Si₂C [P3̄m1, trigonal] by DFT-PBE => unit-cell volume (6 atoms) 92.46 Å³
As8S9 [R-3m] by rev-vdW-DF2 => unit-cell volume (hexagonal axes, Z = 3) 1053 Å³
PdNiGa [P4/nmm, tetragonal] by PET-OMat-S (machine-learned potential) => unit-cell volume (6 atoms) 82.91 Å³
In₃SbP₃As [Amm2, orthorhombic] by DFT-PBEsol => unit-cell volume (16 atoms) 401.3 Å³
ScYAl₂N₄ [P4mm, tetragonal] by DFT-PBE => unit-cell volume 89.53 Å³, number of atoms in the cell 8
CdZnSb₄ [F222, orthorhombic] by r2SCAN+rVV10 => unit-cell volume 701.3 Å³, number of formula units Z 4
PdS [P4₂/mmc, tetragonal] by DFT-r2SCAN => unit-cell volume 75.42 Å³, number of atoms in the cell 4
NiSb₂ [Pa3̄, cubic] by DFT-r2SCAN => unit-cell volume 246.8 Å³, number of atoms in the cell 12
Y₄Al₃GaO₁₂ [P1̄, triclinic] by DFT-HSE06 => unit-cell volume 206.9 Å³, number of formula units Z 1, volume per atom 10.35 Å³
Pt₅Ga [Cmmm, orthorhombic] by DFT-r2SCAN => unit-cell volume (12 atoms) 180.7 Å³
Mo₂O₃ [R3̄c, rhombohedral] by DFT-HSE06 => unit-cell volume (hexagonal axes) 307.2 Å³, number of formula units Z 6
Fr₂CuBr₅ [P4/mmm, tetragonal] by DFT-HSE06 (remark: doubtful: it relaxed to a cell whose proportions differ from the given one's by over 8%) => unit-cell volume 328.9 Å³, number of formula units Z 1, volume per atom 41.12 Å³
Hg4Zn2S3Te3 [P3m1] by SOGGA => unit-cell volume (12 atoms) 327.5 Å³
Ca₂NiNbO₆ [P2₁/m, monoclinic] by PBE+U => unit-cell volume 239.0 Å³, number of formula units Z 2, volume per atom 11.95 Å³
CrFeAs [P4/nmm, tetragonal] by AM05 (remark: doubtful) => unit-cell volume (Z = 2) 74.02 Å³
NiPtRhIrO₆ [R3, rhombohedral] by r2SCAN+U => unit-cell volume (hexagonal axes, Z = 3) 319.5 Å³